Calculated properties

LaCoGa5 in P4/mmm, No. 123
functional: r2SCAN meta-GGA
remark: metallic, and in good metals electrons carry most of the heat
ratio of bulk to shear moduli (K/G): 1.52
longitudinal speed of sound: 4.77 km/s
transverse sound velocity: 2.83 km/s
average sound velocity: 3.13 km/s
Debye temperature TD: 352 K
minimum lattice contribution to the thermal conductivity: 0.83 W m⁻¹ K⁻¹

CaPd2Sn in Pmmn, No. 59
functional: r2SCAN meta-GGA
remark: metallic, and in good metals electrons carry most of the heat
ratio of bulk to shear moduli (K/G): 2.51
longitudinal speed of sound: 3.23 km/s
transverse sound velocity: 1.65 km/s
average sound velocity: 1.85 km/s
Debye temperature TD: 199 K
minimum lattice contribution to the thermal conductivity: 0.47 W m⁻¹ K⁻¹

VSbTe4 in C2/m, No. 12
functional: r2SCAN+rVV10
remark: metallic, and in good metals electrons carry most of the heat
ratio of bulk to shear moduli (K/G): 2.24
longitudinal speed of sound: 2.80 km/s
transverse sound velocity: 1.48 km/s
average sound velocity: 1.66 km/s
Debye temperature TD: 159 K
minimum lattice contribution to the thermal conductivity: 0.33 W m⁻¹ K⁻¹

V5FeSi2 in P-4m2
functional: r2SCAN meta-GGA
remark: metallic, and in good metals electrons carry most of the heat
ratio of bulk to shear moduli (K/G): 1.52
longitudinal speed of sound: 7.68 km/s
transverse sound velocity: 4.55 km/s
average sound velocity: 5.04 km/s
Debye temperature TD: 650 K
minimum lattice contribution to the thermal conductivity: 1.8 W m⁻¹ K⁻¹

BaSrAgSb in F-43m, No. 216
functional: r2SCAN+rVV10
ratio of bulk to shear moduli (K/G): 1.65
longitudinal speed of sound: 3.35 km/s
transverse sound velocity: 1.94 km/s
average sound velocity: 2.15 km/s
Debye temperature TD: 200 K
minimum lattice contribution to the thermal conductivity: 0.39 W m⁻¹ K⁻¹

La2NF2 in P-3m1, No. 164
functional: r2SCAN+rVV10
remark: metallic, and in good metals electrons carry most of the heat
ratio of bulk to shear moduli (K/G): 2.30
longitudinal speed of sound: 5.21 km/s
transverse sound velocity: 2.73 km/s
average sound velocity: 3.05 km/s
Debye temperature TD: 354 K
minimum lattice contribution to the thermal conductivity: 0.90 W m⁻¹ K⁻¹

Ba2Au3Ge in Pmm2, No. 25
functional: r2SCAN meta-GGA
remark: metallic, and in good metals electrons carry most of the heat
ratio of bulk to shear moduli (K/G): 2.79
longitudinal speed of sound: 2.85 km/s
transverse sound velocity: 1.40 km/s
average sound velocity: 1.58 km/s
Debye temperature TD: 154 K
minimum lattice contribution to the thermal conductivity: 0.34 W m⁻¹ K⁻¹

Ba3SrRu2O9 in P-3m1
functional: r2SCAN meta-GGA
ratio of bulk to shear moduli (K/G): 1.73
longitudinal speed of sound: 5.48 km/s
transverse sound velocity: 3.13 km/s
average sound velocity: 3.48 km/s
Debye temperature TD: 422 K
minimum lattice contribution to the thermal conductivity: 1.1 W m⁻¹ K⁻¹

double perovskite Ba2HoSbO6
functional: r2SCAN meta-GGA
ratio of bulk to shear moduli (K/G): 1.64
longitudinal speed of sound: 6.05 km/s
transverse sound velocity: 3.51 km/s
average sound velocity: 3.89 km/s
Debye temperature TD: 471 K
minimum lattice contribution to the thermal conductivity: 1.2 W m⁻¹ K⁻¹

Rh2Al in Cmcm
functional: r2SCAN meta-GGA
remark: metallic, and in good metals electrons carry most of the heat
ratio of bulk to shear moduli (K/G): 2.69
longitudinal speed of sound: 5.95 km/s
transverse sound velocity: 2.97 km/s
average sound velocity: 3.33 km/s
Debye temperature TD: 416 K
minimum lattice contribution to the thermal conductivity: 1.2 W m⁻¹ K⁻¹

AgPdCl2F4 in P-1, No. 2
functional: r2SCAN meta-GGA
ratio of bulk to shear moduli (K/G): 2.90
longitudinal speed of sound: 3.35 km/s
transverse sound velocity: 1.63 km/s
average sound velocity: 1.83 km/s
Debye temperature TD: 216 K
minimum lattice contribution to the thermal conductivity: 0.58 W m⁻¹ K⁻¹

Hf4TaIn3 in I4/mmm, No. 139
functional: r2SCAN meta-GGA
remark: metallic, and in good metals electrons carry most of the heat
ratio of bulk to shear moduli (K/G): 2.15
longitudinal speed of sound: 3.91 km/s
transverse sound velocity: 2.09 km/s
average sound velocity: 2.34 km/s
Debye temperature TD: 252 K
minimum lattice contribution to the thermal conductivity: 0.59 W m⁻¹ K⁻¹

Ta6W5Ir in Immm, No. 71
functional: r2SCAN meta-GGA
remark: metallic, and in good metals electrons carry most of the heat
ratio of bulk to shear moduli (K/G): 2.35
longitudinal speed of sound: 4.79 km/s
transverse sound velocity: 2.49 km/s
average sound velocity: 2.79 km/s
Debye temperature TD: 325 K
minimum lattice contribution to the thermal conductivity: 0.83 W m⁻¹ K⁻¹

johannsenite (CaMnSi2O6)
functional: r2SCAN+U
ratio of bulk to shear moduli (K/G): 1.85
longitudinal speed of sound: 7.21 km/s
transverse sound velocity: 4.04 km/s
average sound velocity: 4.50 km/s
Debye temperature TD: 592 K
minimum lattice contribution to the thermal conductivity: 1.7 W m⁻¹ K⁻¹

SrNb7O9 in P4/mmm, No. 123
functional: r2SCAN meta-GGA
remark: metallic, and in good metals electrons carry most of the heat
ratio of bulk to shear moduli (K/G): 1.72
longitudinal speed of sound: 7.52 km/s
transverse sound velocity: 4.31 km/s
average sound velocity: 4.78 km/s
Debye temperature TD: 610 K
minimum lattice contribution to the thermal conductivity: 1.6 W m⁻¹ K⁻¹

Gd5Sb3 in P63/mcm, No. 193
functional: r2SCAN+rVV10
remark: metallic, and in good metals electrons carry most of the heat
ratio of bulk to shear moduli (K/G): 1.84
longitudinal speed of sound: 3.67 km/s
transverse sound velocity: 2.06 km/s
average sound velocity: 2.29 km/s
Debye temperature TD: 224 K
minimum lattice contribution to the thermal conductivity: 0.47 W m⁻¹ K⁻¹

Ba4In3 in R-3
functional: r2SCAN meta-GGA
remark: metallic, and in good metals electrons carry most of the heat
ratio of bulk to shear moduli (K/G): 2.41
longitudinal speed of sound: 2.55 km/s
transverse sound velocity: 1.32 km/s
average sound velocity: 1.47 km/s
Debye temperature TD: 128 K
minimum lattice contribution to the thermal conductivity: 0.24 W m⁻¹ K⁻¹

Nd2Ta2O7Cl2 in C2/m, No. 12
functional: r2SCAN meta-GGA
ratio of bulk to shear moduli (K/G): 2.22
longitudinal speed of sound: 5.59 km/s
transverse sound velocity: 2.97 km/s
average sound velocity: 3.31 km/s
Debye temperature TD: 403 K
minimum lattice contribution to the thermal conductivity: 1.1 W m⁻¹ K⁻¹

TiFeCo2Ir2Al2 in P-4m2, No. 115
functional: r2SCAN meta-GGA
remark: metallic, and in good metals electrons carry most of the heat
ratio of bulk to shear moduli (K/G): 2.01
longitudinal speed of sound: 5.79 km/s
transverse sound velocity: 3.17 km/s
average sound velocity: 3.53 km/s
Debye temperature TD: 446 K
minimum lattice contribution to the thermal conductivity: 1.2 W m⁻¹ K⁻¹

Zn4P6ON12 in I-43m
functional: r2SCAN meta-GGA
ratio of bulk to shear moduli (K/G): 1.85
longitudinal speed of sound: 8.46 km/s
transverse sound velocity: 4.74 km/s
average sound velocity: 5.28 km/s
Debye temperature TD: 701 K
minimum lattice contribution to the thermal conductivity: 2.0 W m⁻¹ K⁻¹

Au(AsF6)2 in P-1, No. 2
functional: r2SCAN+rVV10
ratio of bulk to shear moduli (K/G): 2.42
longitudinal speed of sound: 2.55 km/s
transverse sound velocity: 1.32 km/s
average sound velocity: 1.48 km/s
Debye temperature TD: 187 K
minimum lattice contribution to the thermal conductivity: 0.52 W m⁻¹ K⁻¹

ScHfZr2O in P4/mmm, No. 123
functional: r2SCAN meta-GGA
remark: metallic, and in good metals electrons carry most of the heat
ratio of bulk to shear moduli (K/G): 1.78
longitudinal speed of sound: 5.29 km/s
transverse sound velocity: 3.00 km/s
average sound velocity: 3.33 km/s
Debye temperature TD: 376 K
minimum lattice contribution to the thermal conductivity: 0.90 W m⁻¹ K⁻¹

Co2GaGe in Fm-3m, No. 225
functional: r2SCAN meta-GGA
remark: metallic, and in good metals electrons carry most of the heat
ratio of bulk to shear moduli (K/G): 3.21
longitudinal speed of sound: 5.30 km/s
transverse sound velocity: 2.49 km/s
average sound velocity: 2.80 km/s
Debye temperature TD: 366 K
minimum lattice contribution to the thermal conductivity: 1.1 W m⁻¹ K⁻¹

ZrCo4P2 in P42/mnm, No. 136
functional: r2SCAN meta-GGA
remark: metallic, and in good metals electrons carry most of the heat
ratio of bulk to shear moduli (K/G): 1.85
longitudinal speed of sound: 6.72 km/s
transverse sound velocity: 3.76 km/s
average sound velocity: 4.19 km/s
Debye temperature TD: 545 K
minimum lattice contribution to the thermal conductivity: 1.5 W m⁻¹ K⁻¹

Co3B7O13I in R3c, No. 161
functional: r2SCAN+U
ratio of bulk to shear moduli (K/G): 1.56
longitudinal speed of sound: 8.15 km/s
transverse sound velocity: 4.79 km/s
average sound velocity: 5.31 km/s
Debye temperature TD: 749 K
minimum lattice contribution to the thermal conductivity: 2.2 W m⁻¹ K⁻¹

Ca5Au2Sb in I4/mcm, No. 140
functional: r2SCAN meta-GGA
remark: metallic, and in good metals electrons carry most of the heat
ratio of bulk to shear moduli (K/G): 2.00
longitudinal speed of sound: 3.56 km/s
transverse sound velocity: 1.95 km/s
average sound velocity: 2.17 km/s
Debye temperature TD: 211 K
minimum lattice contribution to the thermal conductivity: 0.44 W m⁻¹ K⁻¹

Sr2Ni2Sn2N in C2/m
functional: r2SCAN meta-GGA
remark: metallic, and in good metals electrons carry most of the heat
ratio of bulk to shear moduli (K/G): 2.07
longitudinal speed of sound: 3.67 km/s
transverse sound velocity: 1.99 km/s
average sound velocity: 2.22 km/s
Debye temperature TD: 237 K
minimum lattice contribution to the thermal conductivity: 0.55 W m⁻¹ K⁻¹

Co2As2O5 in P-1, No. 2
functional: r2SCAN+U
ratio of bulk to shear moduli (K/G): 1.72
longitudinal speed of sound: 4.20 km/s
transverse sound velocity: 2.40 km/s
average sound velocity: 2.67 km/s
Debye temperature TD: 334 K
minimum lattice contribution to the thermal conductivity: 0.89 W m⁻¹ K⁻¹

Y2O2(O2) in C2/m, No. 12
functional: r2SCAN meta-GGA
ratio of bulk to shear moduli (K/G): 3.06
longitudinal speed of sound: 6.42 km/s
transverse sound velocity: 3.06 km/s
average sound velocity: 3.44 km/s
Debye temperature TD: 438 K
minimum lattice contribution to the thermal conductivity: 1.3 W m⁻¹ K⁻¹

Hf2MnZn in P4/mmm
functional: r2SCAN meta-GGA
remark: metallic, and in good metals electrons carry most of the heat
ratio of bulk to shear moduli (K/G): 2.05
longitudinal speed of sound: 4.46 km/s
transverse sound velocity: 2.42 km/s
average sound velocity: 2.70 km/s
Debye temperature TD: 314 K
minimum lattice contribution to the thermal conductivity: 0.79 W m⁻¹ K⁻¹

TaMoSe4 in P-6m2
functional: r2SCAN+rVV10
remark: metallic, and in good metals electrons carry most of the heat
ratio of bulk to shear moduli (K/G): 1.63
longitudinal speed of sound: 3.42 km/s
transverse sound velocity: 1.99 km/s
average sound velocity: 2.20 km/s
Debye temperature TD: 236 K
minimum lattice contribution to the thermal conductivity: 0.53 W m⁻¹ K⁻¹

Mn3GeCl8 in R-3m, No. 166
functional: r2SCAN+U+rVV10
ratio of bulk to shear moduli (K/G): 1.92
longitudinal speed of sound: 3.59 km/s
transverse sound velocity: 1.99 km/s
average sound velocity: 2.22 km/s
Debye temperature TD: 230 K
minimum lattice contribution to the thermal conductivity: 0.51 W m⁻¹ K⁻¹